compound, space group, case, functional, theoretical energy band gap [eV], lab value
TlSiP, #160, -, TM, 0.00, -
ZnNa2SiTe4, #82, -, HSE06 hybrid DFT, 2.40, -
Zn2MoO7Te, #4, based on the r2SCAN crystal structure, HISS, 5.39, -
ZnTe (zinc telluride), #194, -, r2SCAN meta-GGA, 0.00, ZnTe (F-43m): band gap 2.3 eV (bulk)
C15H10Br2N2O2, P-1, -, HSE06 hybrid DFT, 2.83, -
Ba2Sn0.389Zr0.611O4, #139, substitutionally disordered alloy, HSE06 hybrid DFT, 4.97, -
PaHg3Se2F6, #12, -, r²SCAN+rVV10, 0.27, -
MgSnF6 (magnesium tin fluoride), #225, -, HSE06 hybrid DFT, 7.58, -
SnBaSi3O9, #188, -, GW (G0W0 from r²SCAN), 7.14, -
intermetallic TaMo6, #166, ε_biax = +1% in the (0001) plane, HSE06 hybrid DFT, 0.00, -
SnSiF, #13, spin-unpolarized, r²SCAN+rVV10, 0.00, -
VCu3S2Te2, #35, -, DD-RSH-CAM, 1.37, -